First-principles data

[DFT (r2SCAN)] Yb-Ru-Al compound YbRu2Al10 [Cmcm]: main component Vzz of the EFG tensor at Ru = 2.89 ×10²¹ V/m², Ru quadrupolar asymmetry parameter ηQ = 0.47, magnitude of CQ(Ru) = 32.1 MHz, position of the highest-frequency peak in the ruthenium NQR spectrum = 9.26 MHz
[DFT (r2SCAN)] barium lanthanum niobium oxide (Ba2LaNbO6) [C2/m], (001) surface, terminated by a half-occupied layer of La over O: depth of empty surface states below the conduction band minimum = 1.16 eV, mean tensile surface stress (τ11 + τ22)/2 = 0.7 N/m
[r2SCAN with HSE06 band edges] P2S8Zn3 [P-4n2], iron incorporated on the zinc sublattice (FeZn), 4h site at (0, 0.5, 0.02) (remark: further charges may be stable): donor level (0/1+) above Ev = 0.70 eV, donor level (0/1+) below Ec = 2.76 eV, acceptor level (1-/0) above Ev = 2.47 eV, acceptor level (1-/0) below Ec = 0.99 eV, transition level (3-/1-) above Ev = 3.38 eV, transition level (3-/1-) below Ec = 0.08 eV
[r2SCAN+D3(BJ)] lutetium lead iodide (Lu2PbI2) [R-3m] (remark: without LO-TO splitting): top zone-centre optical mode = 142 1/cm
[r2SCAN+rVV10 shifted to the HSE06 gap] barium cerium silver bromide (BaCeAg2Br8) [P-1]: RI (long-wavelength limit) = 2.09, electronic dielectric constant = 4.37, RI at 589 nm = 1.96, long-wavelength refractive-index anisotropy = 0.161, birefringence Δn at 589 nm = 0.672, direct absorption edge (α = 1 μm⁻¹) = 1.55 eV
[DFT (r2SCAN)] NaReSiO6 [P-1]: enthalpy of formation = -2.3 eV/atom
[r2SCAN+rVV10 with HSE06 band edges] Ag2F(10-10) [P-3m1]/CaZrO3(010) [Pnma] interface (remark: this method failed a lab check: a barrier's change between two metals on one substrate): electron barrier height = 3.62 eV, hole barrier height = 2.01 eV
[DFT (r2SCAN)] barium zinc bismuth bromide (BaZnBiBr) [R-3m]: enthalpy of formation = -1.2 eV/atom
[r2SCAN+rVV10] non-crystalline Si0.4Al0.3P0.3Ox (remark: a learned potential made the glass): density = 2.47 g/cm3
[HSE06+SOC] BiCuOTe [P4/nmm]: intrinsic Seebeck coefficient at room temperature = -62 uV/K, intrinsic Seebeck coefficient at 600 K = -52 uV/K, intrinsic Seebeck coefficient at 900 K = -44 uV/K
[DFT (r2SCAN)] Cu3B6O12·H2O [Fdd2]: enthalpy of formation = -1.9 eV/atom
[HSE06+SOC] barium calcium bismuth selenide (Ba2Ca2Bi2Se) [I4/mmm]: thermoelectric power of the undoped crystal at room temperature with density-of-states scattering = -300 uV/K, thermoelectric power of the undoped crystal at 600 K with density-of-states scattering = -181 uV/K, thermoelectric power of the undoped crystal at 900 K with density-of-states scattering = -112 uV/K
[DFT (r2SCAN)] eta-CMn3Mo3: nearest-neighbour bond length d(Mo–C) = 2.12 Å, nearest-neighbour Mn–Mn distance = 2.45 Å
[DFT (r2SCAN)] Zr-Nb-Zn compound Zr6NbZn [Fmmm]: atomic volume = 21 Å^3/atom
[DFT (r2SCAN)] Mn2Fe2Co2GaAl [P-4m2] (remark: metallic, and in good metals electrons carry most of the heat): K/G = 1.29, vl = 5.92 km/s, transverse sound velocity = 3.65 km/s, mean sound velocity vm = 4.03 km/s, characteristic Debye temperature Θ = 523 K, minimum phonon thermal conductivity = 1.4 W m⁻¹ K⁻¹
[r2SCAN+U] lithium nickel protactinium oxide (LiNiPaO4) [Imma]: m*_DOS (electrons) = 21 m_0, 300 K effective density of conduction-band states NC = 2.5e+21 per cm³, energy offset of the next same-spin conduction band = 0.00 eV, effective mass of a hole (m*h) = 3.1 m_0, hole DOS effective mass = 3.3 m_0, effective density of states in the valence band at room temperature = 1.5e+20 per cm³
[DFT (r2SCAN)] Sc6SeTe2 (010) surface [C2/m], terminated by Sc6SeTe2 over Sc6SeTe2: E_vac − EF = 3.1 eV
[DFT (r2SCAN)] bismuth copper oxide (Bi2Cu4O5) [C2]: bulk modulus K = 46 GPa
[DFT (r2SCAN)] Y-Au-Al compound Y3Au3Al8 [C2/m]: unscreened Drude plasma energy = 3.34 eV, lowest of the three principal unscreened plasma energies = 2.84 eV, position of the lowest plasmon resonance = 14.16 eV, solar absorptance of an opaque sample = 40 %, T_lum (film thickness 10 nm) = 19 %, width of the hyperbolic region = 0.00 eV
[DFT (r2SCAN)] strontium lanthanum neptunium oxide (SrLaNpO6) [P-31c]: nearest-neighbour bond length d(Np–O) = 2.02 Å, nearest-neighbour bond length d(La–O) = 2.46 Å, nearest-neighbour bond length d(Sr–O) = 2.48 Å
[r2SCAN with HSE06 band edges] cubic Ca2Ge, boron incorporated on the germanium sublattice (BGe): donor level (0/1+) above Ev = 0.47 eV, donor level (0/1+) below Ec = 0.56 eV, acceptor level (1-/0) above Ev = 0.93 eV, acceptor level (1-/0) below Ec = 0.10 eV
[DFT (r2SCAN)] AuSn4 [I41/a]: volume-normalized absorption cross section of a small nanosphere in water (400–700 nm) = 8.5 μm²/μm³, volume-normalized absorption cross section of a small nanosphere in water (700–1350 nm) = 1.9 μm²/μm³
[DFT (r2SCAN)] a-Fe–B (74 at.% Fe and 26 at.% B) (remark: a learned potential made the glass; this method failed its lab check): phononic thermal conductivity kph at room temperature = 0.93 W m⁻¹ K⁻¹
[hybrid DFT (HSE06)] CdHg3S2Te2 [R3m], +2% strain along [1-100], no Poisson relaxation: computed E_gap = 0.0 eV
[r2SCAN with HSE06 band edges] Al2As2Ga2O9 [Pbam], vanadium incorporated on the arsenic sublattice: number of unpaired electrons (q = +2) = 0.00, number of unpaired electrons (q = +1) = 1, number of unpaired electrons (q = 0) = 2, number of unpaired electrons (q = -1) = 1
[WC] Y-Rh-Ag compound Y3Rh2Ag [P4/mmm], -1.5% biaxial strain parallel to (001): atomic volume = 20 Å^3/atom
[r2SCAN+rVV10 shifted to the HSE06 gap] Li2AgI3 [Cc]: direct absorption edge (α = 1 μm⁻¹) = 4.20 eV, computed absorption edge offset above Eg = 0.07 eV, direct absorption edge (α = 10 μm⁻¹) = 4.88 eV, direct absorption coefficient at 589 nm = 0.00 per μm, limiting efficiency of a 0.5-micrometre-thick solar cell based on the direct absorption spectrum = 0.0 %
[r2SCAN with HSE06 band edges] In2O5P [P-1], oxygen vacancy (VO), Wyckoff position 2i (0.26, 0.99, 0.04), at the chemical potential limit that most favours the defect (remark: further charges may be stable): defect formation energy ΔHD,q (q = +2, EF = EV) = -2.67 eV, defect formation energy ΔHD,q (q = +1, EF = EV) = -0.68 eV, defect formation energy ΔHD,q (q = 0, EF = EV) = 1.07 eV
[DFT (r2SCAN)] potassium barium actinium fluoride (KBa2AcF8) [I-4m2]: effective mass of electrons = 0.53 m_0
[hybrid DFT (HSE06)] hawleyite (CdS), vanadium incorporated on the cadmium sublattice, 1 out of 16 (remark: doubtful: the moment doesn't fit the electron count, so bands are partly filled on this k-mesh): computed max. energy gap near EF = 1.873 eV, computed ε(lowest unoccupied) − ε(highest occupied) = 0.000 eV, net spin magnetic moment per cell = 2.75 μ_B, largest local magnetic moment (spin contribution) = 2.404 μ_B [experimental value: undoped CdS (β, zincblende, F-43m): band gap = 2.5 eV]
[hybrid DFT (HSE06)] B2C8CuN8 [C2/m]: computed E_gap = 4.8 eV
[DFT (r2SCAN)] lanthanum hafnium selenide (La2HfSe5) [Pnma], (011) surface, terminated by La over Se, from the bulk band edges: E_vac − E_VBM = 4.3 eV